| Formula | Space group | Theory | Result |
|---|---|---|---|
| barium gallate (BaGa2O4) | P6322, hexagonal | r2SCAN meta-GGA | hull distance 29 meV per atom; cohesive energy per atom 5.15 eV per atom; crystal density 5.08 g/cm3 |
| La2RhSi3 | P6/mmm, hexagonal | r2SCAN meta-GGA | net spin moment 0.0 μ_B/atom |
| Cm6NiTe2 | P-62m, hexagonal | r2SCAN meta-GGA | formation energy per atom -0.7 eV per atom |
| CaLa3Sn12 | P4/mmm, tetragonal | r2SCAN meta-GGA | Sn 5p PDOS per atom integrated over occupied states 2.5; normalized first moment of the occupied Sn 5p projected density of states about EF -2.83 eV |